First-principles data

Task: estimate the r2SCAN result for AgPdRh<sub>2</sub>Sc<sub>4</sub> in R-3m.
Answer: energy above the hull (EAH) 31 meV/atom, cohesive energy per atom 5.05 eV per atom, density of states at the Fermi energy 0.57 per eV per atom, Sommerfeld constant without mass enhancement 10.72 mJ/(mol K²) and density ρ 7.05 g/cm³

Q: What does r2SCAN give for MgIrSb in F-43m?
A: The energy above the hull (EAH) is 12 meV/atom, the cohesive energy per atom is 4.24 eV per atom, the density of states at the Fermi energy is 0.57 per eV per atom, the Sommerfeld constant without mass enhancement is 4.02 mJ/(mol K²), the density ρ is 9.35 g/cm³ and the formation energy with SOC is -0.432 eV per atom.

Q: What does r2SCAN give for Au<sub>2</sub>Cu<sub>2</sub>In in C2/m?
A: The energy above the hull (EAH) is 65 meV/atom, the cohesive energy per atom is 3.48 eV per atom, the density of states at the Fermi energy is 0.29 per eV per atom, the Sommerfeld constant without mass enhancement is 3.40 mJ/(mol K²), the density ρ is 13.28 g/cm³ and the formation energy with SOC is -0.083 eV per atom.

Task: estimate the r2SCAN result for AlGa<sub>2</sub>Pd<sub>4</sub>Y in R-3m.
Answer: energy above the hull (EAH) 62 meV/atom, cohesive energy per atom 4.53 eV per atom, density of states at the Fermi energy 0.38 per eV per atom, Sommerfeld constant without mass enhancement 7.12 mJ/(mol K²) and density ρ 8.48 g/cm³

Task: estimate the r2SCAN result for Ge<sub>3</sub>PtSr<sub>2</sub> in Pmm2.
Answer: energy above the hull (EAH) 30 meV/atom, cohesive energy per atom 4.28 eV per atom, density of states at the Fermi energy 0.34 per eV per atom, Sommerfeld constant without mass enhancement 4.80 mJ/(mol K²), density ρ 6.58 g/cm³ and formation energy with SOC -0.787 eV per atom

Q: What does r2SCAN+U give for Ce2U3O10 in P-1?
A: The energy above the hull (EAH) is 6 meV/atom, the density of states at the Fermi energy is 0.43 per eV per atom, the Sommerfeld constant without mass enhancement is 15.3 mJ/(mol K²), the density ρ is 9.37 g/cm³ and the DOS at the Fermi level (SOC included) is 0.47 per eV per atom.

Q: What does r2SCAN give for V6WMo in P4/mmm?
A: The energy above the hull (EAH) is 10 meV/atom, the cohesive energy per atom is 5.26 eV per atom, the density of states at the Fermi energy is 1.28 per eV per atom, the Sommerfeld constant without mass enhancement is 24.08 mJ/(mol K²), the density ρ is 8.72 g/cm³ and the formation energy with SOC is -0.054 eV per atom.

Q: What does r2SCAN give for Co<sub>8</sub>Sc in I4/mmm?
A: The energy above the hull (EAH) is 86 meV/atom, the cohesive energy per atom is 4.65 eV per atom, the density of states at the Fermi energy is 0.50 per eV per atom, the Sommerfeld constant without mass enhancement is 10.53 mJ/(mol K²) and the density ρ is 8.11 g/cm³.

Q: What does r2SCAN give for Al<sub>2</sub>Pt<sub>2</sub>Sc in P2<sub>1</sub>/m?
A: The energy above the hull (EAH) is 82 meV/atom, the cohesive energy per atom is 5.63 eV per atom, the density of states at the Fermi energy is 0.28 per eV per atom, the Sommerfeld constant without mass enhancement is 3.35 mJ/(mol K²), the density ρ is 9.41 g/cm³ and the formation energy with SOC is -1.100 eV per atom.

Task: estimate the r2SCAN+rVV10 result for Ca2LaCBi in P4/mmm.
Answer: energy above the hull (EAH) 30 meV/atom, cohesive energy per atom 4.43 eV per atom, density of states at the Fermi energy 0.32 per eV per atom, Sommerfeld constant without mass enhancement 3.75 mJ/(mol K²), density ρ 5.61 g/cm³ and formation energy with SOC -0.632 eV per atom

Task: estimate the r2SCAN result for BaFeSn<sub>3</sub> in I4mm.
Answer: energy above the hull (EAH) 161 meV/atom, cohesive energy per atom 3.55 eV per atom, density of states at the Fermi energy 0.32 per eV per atom, Sommerfeld constant without mass enhancement 3.80 mJ/(mol K²), density ρ 6.75 g/cm³ and formation energy with SOC -0.257 eV per atom

Task: estimate the r2SCAN result for Co<sub>5</sub>Cu<sub>5</sub>Y<sub>2</sub> in Pmmm.
Answer: energy above the hull (EAH) 54 meV/atom, cohesive energy per atom 4.37 eV per atom, density of states at the Fermi energy 0.49 per eV per atom, Sommerfeld constant without mass enhancement 13.8 mJ/(mol K²) and density ρ 7.75 g/cm³